First-principles data

a-Mo-Ti-Al-Nb (16 at.% Ti, 14 at.% Al and 12 at.% Nb, balance Mo); DFT (r2SCAN) (remark: a learned potential made the glass; some cells are partly ordered; this method failed its lab check); overall thermal conductivity λ at room temperature 6.21 W/m·K; electronic thermal conductivity at room temperature 5.52 W/m·K; lattice thermal conductivity κ_L at room temperature 0.69 W/m·K
a-Ti7B3; DFT (r2SCAN) (remark: a learned potential made the glass; this method failed its lab check); overall thermal conductivity λ at room temperature 4.23 W/m·K; electronic thermal conductivity at room temperature 3.44 W/m·K; lattice thermal conductivity κ_L at room temperature 0.79 W/m·K